DFT results

trigonal Ca2Al2Te5 in P-3m1, No. 164 by MN12-SX → calculated bandgap energy 1.39 eV
orthorhombic dimagnesium silicate (Mg2SiO4) in Cmc2_1, No. 36, +2.4% biaxial strain in the (001) plane, other dimensions held by HSE06 → calculated bandgap energy 6.17 eV; vs experiment: unstrained Mg2SiO4 (forsterite, Pnma): band gap 7.8 eV
hexagonal Ba3FeIr2O9 in P6_3/mmc, No. 194 by r2SCAN+U → calculated bandgap energy 0.00 eV
tetragonal LiSr2AgO4 in P4/mmm, No. 123, -1.5% uniaxial strain along [001] by r2SCAN+rVV10 → calculated bandgap energy 1.05 eV
tetragonal SrPb3F8 in I4/mmm, No. 139 by HSE06 → calculated bandgap energy 5.97 eV
monoclinic Na2AcYS4 in P2/m, No. 10, at 1.5 GPa by MS-PBEl → calculated bandgap energy 2.86 eV
MgHgSe2 in I-42d by DD-r2SCANH with spin-orbit coupling → calculated bandgap energy 1.94 eV
trigonal KMgRhCl6 in P312, No. 149 by evGW0@PBEsol → calculated bandgap energy 4.38 eV
triclinic Sn4H6Cl10Ge4 in P-1, No. 2 by mBJ → calculated bandgap energy 3.48 eV
monoclinic BaSnS3 in C2/m, No. 12 by HSE06 → calculated bandgap energy 1.63 eV
monoclinic silver metaborate (AgBO2) in C2/m, No. 12 by HSE06 → calculated bandgap energy 3.22 eV
rhombohedral Be2TeSe in R3m, No. 160 by HSE06 → calculated bandgap energy 2.51 eV
Ge3Te2Se in P-3m1 by r2SCAN+rVV10 → calculated bandgap energy 0.15 eV
CoC6N6H3 in P-31m by HSE06 → calculated bandgap energy 6.74 eV
tetragonal Ti6Zn2C in P4/mmm, No. 123 by HISS → calculated bandgap energy 0.00 eV
tetragonal ZnAc2O4 in I4/mmm, No. 139, +1% biaxial strain in the (001) plane by HSE06 → calculated bandgap energy 2.58 eV